First-principles data

We ran DFT-r2SCAN on BaRh₂Ga₂ (space group I4/mmm) and found that its unscreened intraband plasma energy is 2.76 eV, its lowest plasmon energy is 11.76 eV, its plasmonic FOM (−Re ε/Im ε) at 633 nm is 0.24, its fraction of incident sunlight absorbed by an opaque specimen is 43 %, its luminous transmittance T_lum for a 10 nm thin film is 31 % and its spectral width of the indefinite-permittivity range is 0.00 eV.
We ran DFT-r2SCAN on AgZnIn (space group P3m1) and found that its unscreened intraband plasma energy is 9.17 eV, its smallest principal value of unscreened ħω_p is 7.95 eV, its lowest plasmon energy is 10.47 eV, its plasmonic FOM (−Re ε/Im ε) at 633 nm is 1.3, its fraction of incident sunlight absorbed by an opaque specimen is 14 % and its luminous transmittance T_lum for a 10 nm thin film is 19 %.
We ran DFT-r2SCAN on ThCr2Si2-type TbIr₂Si₂ and found that its unscreened intraband plasma energy is 4.50 eV, its smallest principal value of unscreened ħω_p is 3.88 eV, its fraction of incident sunlight absorbed by an opaque specimen is 47 %, its luminous transmittance T_lum for a 10 nm thin film is 32 % and its ⟨ε2^inter⟩ (800–2500 nm) is 23.
We ran DFT-r2SCAN on V3Al2C (space group P4132) and found that its unscreened intraband plasma energy is 2.03 eV, its lowest plasmon energy is 19.48 eV, its fraction of incident sunlight absorbed by an opaque specimen is 45 %, its luminous transmittance T_lum for a 10 nm thin film is 25 % and its ⟨ε2^inter⟩ (800–2500 nm) is 38.
We ran DFT-r2SCAN on Pd₃Pt₂Sn₂ (space group C2/m) and found that its unscreened intraband plasma energy is 5.91 eV, its smallest principal value of unscreened ħω_p is 5.15 eV, its plasmonic FOM (−Re ε/Im ε) at 633 nm is 0.38, its fraction of incident sunlight absorbed by an opaque specimen is 36 %, its luminous transmittance T_lum for a 10 nm thin film is 31 % and its spectral width of the indefinite-permittivity range is 0.00 eV.
We ran DFT-r2SCAN on Ba₃Cu₂ (space group P3̄m1) and found that its unscreened intraband plasma energy is 3.20 eV, its lowest plasmon energy is 7.88 eV, its plasmonic FOM (−Re ε/Im ε) at 633 nm is 0.51, its fraction of incident sunlight absorbed by an opaque specimen is 46 %, its luminous transmittance T_lum for a 10 nm thin film is 63 % and its spectral width of the indefinite-permittivity range is 0.00 eV.
When W₅Mn (space group Cmmm) is calculated with DFT-r2SCAN, the unscreened intraband plasma energy is 5.27 eV, the smallest principal value of unscreened ħω_p is 4.80 eV, the plasmonic FOM (−Re ε/Im ε) at 633 nm is 0.16, the fraction of incident sunlight absorbed by an opaque specimen is 36 %, the luminous transmittance T_lum for a 10 nm thin film is 18 % and the spectral width of the indefinite-permittivity range is 0.00 eV.
We ran DFT-r2SCAN on Ba₂AgAu (space group P2₁/m) and found that its unscreened intraband plasma energy is 2.69 eV, its smallest principal value of unscreened ħω_p is 2.41 eV, its lowest plasmon energy is 7.55 eV, its plasmonic FOM (−Re ε/Im ε) at 633 nm is 0.59, its fraction of incident sunlight absorbed by an opaque specimen is 44 % and its luminous transmittance T_lum for a 10 nm thin film is 50 %.